Computed values

In experiments on NiCr2O4 (Fd-3m), the C11 is 252 GPa (spinel), the C12 is 140 GPa (spinel) and the C44 is 83.5 GPa (spinel). According to PBE+U, spinel nickel chromite in Fd-3m, no. 227 (remark: in the listed cell's axes, as a mean over any domains of the calculated Imma structure) has an elastic stiffness coefficient c11 of 234 GPa, an elastic stiffness coefficient c12 of 142 GPa, an elastic stiffness coefficient c13 of 142 GPa, an elastic stiffness coefficient c33 of 234 GPa, an elastic stiffness coefficient c44 of 71.2 GPa and an elastic stiffness coefficient c66 of 71.2 GPa.
At the PET-OMat-S+D3(BJ) (machine-learned potential) level, rhombohedral Ac1 K1 Se1 Te1 in R3m, no. 160 shows an elastic stiffness coefficient c11 of 62.21 GPa, an elastic stiffness coefficient c12 of 18.27 GPa, an elastic stiffness coefficient c13 of 20.29 GPa, an elastic stiffness coefficient c33 of 37.94 GPa and an elastic stiffness coefficient c44 of 22.67 GPa.